First-principles data

[r2SCAN + SOC] Cu2GaAlTe4 (I-42m), holes (remark: The undoped crystal's own electrons and holes change the coefficient by 10 μV/K or more up to 10¹⁸ per cm³ at 600 K and up to 10¹⁹ at 900 K, and the second set's often at heavier doping and lower temperature too. Those values, of which some even have their sign reversed, hang on the gap, and on giving electrons and holes the same relaxation time. r2SCAN usually makes a gap too narrow. HSE06 gives these bands a gap of 0.88 eV): peak thermoelectric power factor per relaxation time at 600 K for a thermopower magnitude of 100 μV/K or more = 19 ×10¹⁰ W/(m K² s)
[r2SCAN + SOC] CuGaSSe (Cc), p-type transport (remark: The undoped crystal's own electrons and holes change the coefficient by 10 μV/K or more up to 10¹⁸ per cm³ at 900 K, and the second set's often at heavier doping and lower temperature too. Those values hang on the gap, and on giving electrons and holes the same relaxation time. r2SCAN usually makes a gap too narrow. HSE06 gives these bands a gap of 1.72 eV): peak thermoelectric power factor per relaxation time at 300 K for a thermopower magnitude of 100 μV/K or more = 8.9 ×10¹⁰ W/(m K² s)